First-principles data

Formula & Space group & Theory & Remark & Result \\
\hline
YCuTe2 & No. 160 & HSE06+D3 & - & unit-cell volume (hexagonal axes, 12 atoms) 330.7 Å³ \\
L10 CoPd & - & MACE-MPA-0 (machine-learned potential) & not the ground state & conventional cell volume 27.40 Å³; number of formula units Z 1; volume per atom 13.70 Å³ \\
PtPdNi2Ge4 & No. 6 & MACE-MPA-0 (machine-learned potential) & - & conventional cell volume (8 atoms) 121.5 Å³ \\
Cs2PbO2 & P-1 & DFT (r2SCAN) & - & cell volume (20 atoms) 577.3 Å³ \\
cubic Laves phase GdPt2 & - & r2SCAN+D3 & - & conventional cell volume 445.2 Å³; number of atoms in the cell 24 \\
tantalum metal & No. 229 & DFT-PBE & - & unit cell volume (2 atoms) 36.59 Å³ \\
SrMg2O3 & No. 71 & optB86b-vdW & - & unit-cell volume (12 atoms) 147.7 Å³ \\
MnCrGe2 & No. 225 & DFT (LDA) & - & unit-cell volume 195.7 Å³; number of atoms in the cell 16; volume per atom 12.23 Å³ \\
CdRhCl6 & No. 148 & MS0 & - & volume of the unit cell (hexagonal axes, 24 atoms) 550.7 Å³ \\
Ca2SiF8 & No. 12 & DFT (r2SCAN) & - & unit-cell volume 269.5 Å³; number of atoms in the cell 22 \\
Zr2NbTaN4 & No. 25 & MS-PBEl & - & volume of the conventional unit cell 90.42 Å³; number of formula units Z 1 \\
ZnHg3SeTe3 & No. 160 & DFT-PBEsol & - & volume of the conventional unit cell (hexagonal axes, 24 atoms) 753.3 Å³ \\